Q: What does r2SCAN with HSE06 band edges give for the point defect Mg_{Nd} in double perovskite TaNdSr2O6?
A: The N_unpaired (excluding 4f, q = +1) is 0.00, the N_unpaired (excluding 4f, q = 0) is 1 and the N_unpaired (excluding 4f, q = -1) is 0.00.

Task: estimate the r2SCAN with HSE06 band edges result for the point defect Pr_{Ca} in MgCaSe2 (R-3m) (remark: further charges may be stable).
Answer: N_unpaired (excluding 4f, q = +1) 0.00 and N_unpaired (excluding 4f, q = 0) 1